DFT results

Crystal & Space group & System & Functional & Remark & Result \\
\hline
BaAlSiH & P3m1, no. 156 & - & DFT (r2SCAN) & - & DOS effective mass m_d* of the conduction band 1.9 m₀; N_c at room temperature 6.4e+19 per cm³; ΔE to next CB 1.57 eV; m_h* 0.81 m₀; hole DOS mass m_dh 1.4 m₀; effective DOS N_v (T = 300 K) 4.3e+19 per cm³ \\
cubic perovskite CsYbF3 & Pm-3m, no. 221 & - & hybrid DFT (HSE06) & - & calculated minimum direct band gap 1.84 eV; calculated SOC-corrected band gap 1.20 eV; calculated SOC-corrected minimum direct gap 1.20 eV \\
Sr3AlAs3 & Cmce, no. 64 & vacancy on the strontium sublattice (V_Sr), Wyck. 8f, x/a = 0, y/b = 0.17, z/c = 0.15 & hybrid DFT (HSE06) & - & (−1/−2) double acceptor level above the valence band 0.49 eV; (−1/−2) double acceptor level below the conduction band 1.09 eV \\
Ba2RuFeO6 & Fm-3m, no. 225 & - & r2SCAN+rVV10 & doubtful: it includes the strain energy of another functional's geometry & formation energy from the elements -2.3 eV/atom \\
CrFe3 & Fm-3m, no. 225 & - & DFT (r2SCAN) & - & ε_1 at 633 nm -0.08; dielectric loss factor ε″ at 633 nm wavelength 32 \\
La3SnO & Imm2 & - & r2SCAN+rVV10 & - & La 5d partial density of states at the Fermi level per eV per La atom 1.00; La 4f partial density of states at the Fermi level per eV per La atom 0.12; Sn 5s partial density of states at the Fermi level per eV per Sn atom 0.015; Sn 5p partial density of states at the Fermi level per eV per Sn atom 0.31; O 2p partial density of states at the Fermi level per eV per O atom 0.053 \\
Ca2HfO4 & Pbca, no. 61 & - & DFT (r2SCAN) & - & hull distance 37 meV atom⁻¹; cohesive energy (E_coh) 6.62 eV/atom; volumetric mass density 5.57 g cm⁻³; spin-orbit-corrected formation energy per atom -3.491 eV/atom \\
Ru5Al4Ge & P4/mmm, no. 123 & - & DFT (r2SCAN) & - & L* 59; b* value -15; CIELAB chroma C* 15 \\
CsNaFeBr4 & P-1, no. 2 & - & r2SCAN+U+rVV10 shifted to the HSE06 gap & - & photon energy at which the direct absorption coefficient reaches 1 μm⁻¹ 3.88 eV; calculated optical absorption onset relative to E_g 0.30 eV; photon energy at which the direct absorption coefficient reaches 10 μm⁻¹ 4.93 eV; linear absorption coefficient (direct transitions, 589 nm) 0.00 per μm; ideal solar cell efficiency for a 0.5 μm thick absorber with direct absorption only 0.2 % \\
Zr3S4 & Cmmm, no. 65 & - & DFT (r2SCAN) & - & L* 79; color coordinate a* -1; b* value 46; CIELAB chroma C* 46 \\
Li3Mg2ReO6 & C2/m, no. 12 & - & DFT (r2SCAN) & - & effective mass of holes at 20° to the a-axis 11 m₀; m*_h,b 18 m₀; m* of holes at 20° from the normal to (001) 25 m₀ \\
SrAgAlSn2 & I-4m2 & - & DFT (r2SCAN) & - & average Sr Bader charge 1.42 e; average Ag Bader charge -0.45 e; average Al Bader charge 0.93 e; average Sn Bader charge -0.95 e \\
Ba2AgSn6 & P-3m1, no. 164 & - & DFT (r2SCAN) & - & electric field gradient V_zz at Sn 11.7 ×10²¹ V/m²; asymmetry parameter η of the Sn EFG tensor 0.77 \\
RhGeO4 & Cmmm, no. 65 & - & DFT (r2SCAN) & - & lowest zone-center optical phonon frequency (negative if imaginary) 135.2 cm^-1 \\
CsCoAmSe3 & Cmcm, no. 63 & - & hybrid DFT (HSE06) & - & calculated minimum direct band gap 1.38 eV \\
SrYAg2 & P4/mmm, no. 123 & - & MS-B86bl & - & formation energy from the elements -0.3 eV/atom \\
Ti3CTe & Imma & - & r2SCAN+rVV10 & - & average volume per atom 15 A^3/atom \\
NdPO4 & P6222 & at 300 K & DFT (r2SCAN) & - & cubic anharmonic force as a percentage of the harmonic force at classical thermal displacements 13; percentage of the inverse lifetime of heat-carrying phonons due to four-phonon collisions 10; percentage of κ_lat carried by phonon coherences 5 \\
C4O2Se4 & P2_1/c, no. 14 & P = 1.5 GPa & DD-RSH-CAM+SOC & - & calculated E_g (direct) 4.296 eV \\
Fm-3m Ir(110) on I4/mmm ZrAl3(001) & - & - & r2SCAN+rVV10 & - & separation work 5.79 J/m²; shortest interfacial contact distance 2.39 Å; work function difference (Ir minus ZrAl3) 0.870 eV \\
NiRuGaAl & Pmmm, no. 47 & - & DFT (r2SCAN) & - & interband part of Im ε(ω) at a photon energy of 0.5 eV 15; interband part of Im ε(ω) at a photon energy of 0.75 eV 17; interband part of Im ε(ω) at a photon energy of 1 eV 18; interband part of Im ε(ω) at a photon energy of 1.25 eV 21; interband part of Im ε(ω) at a photon energy of 1.5 eV 24; interband part of Im ε(ω) at a photon energy of 2 eV 19 \\
K2Ag2NpTe4 & C2/m & - & r2SCAN+rVV10 & - & m*_h,b 0.34 m₀; effective mass of holes at 17° to the a-axis 5.0 m₀; m* of holes at 17° from the normal to (001) 12 m₀ \\
Hf4ZrS8Te2 & P3m1 & neutral S vacancy (site 4 of 8), 45-atom cell & r2SCAN+D3(BJ) & - & mean radial shift ⟨Δr⟩ of the defect's first neighbours (negative if inward) 0.357 Å; maximum displacement of a host atom from its unrelaxed position 0.377 Å \\
Mn2Pd5Au5 & C2/m, no. 12 & - & DFT (r2SCAN) & - & nearest-neighbour bond length d(Mn–Pd) 2.76 Å; nearest-neighbour bond length d(Pd–Au) 2.77 Å; nearest-neighbour spacing d(Au–Au) 2.81 Å \\
SbSe2 & Cmcm, no. 63 & - & r2SCAN+rVV10 & - & calculated SOC-corrected band gap 0.00 eV \\
V4MnFe2 & I4/mmm, no. 139 & - & DFT (r2SCAN) & - & magnetic moment per atom 0.0 μB per atom \\
layered cesium antimony iodide & - & - & PBE0 & - & calculated minimum direct band gap 2.65 eV \\
barium peroxide & Cmcm, no. 63 & - & DD-r2SCANH & - & calculated E_g (direct) 5.990 eV \\
Cu2CdSiSe3S & Cm & at 300 K & DFT (r2SCAN) & - & phononic part of the thermal conductivity 3.2 W/mK; isotopically pure lattice thermal conductivity 3.2 W/mK; phonon thermal conductivity for a grain size of 100 nm 1.5 W/mK; lattice thermal diffusivity 1.8 mm²/s; C_V per unit volume 1.78 MJ/(m³ K); anharmonic phonon linewidth as a percentage of phonon frequency (weighted by heat capacity) 3.4 \\
Ti3AlN & Cmcm, no. 63 & - & DFT (r2SCAN) & - & average volume per atom 14 A^3/atom \\
La3YSc4Sb4 & I4mm, no. 107 & - & SevenNet-l3i5 (machine-learned potential) & - & average volume per atom 28 A^3/atom \\
CsSH & I4/m & - & r2SCAN+rVV10 & - & electric field gradient V_zz at H 2.00 ×10²¹ V/m²; asymmetry parameter η of the H EFG tensor 0.01; absolute value of eQV_zz/h at the hydrogen nucleus 0.138 MHz; max. NQR freq. (H) 0.104 MHz; electric field gradient V_zz at S 17.4 ×10²¹ V/m²; asymmetry parameter η of the S EFG tensor 0.06 \\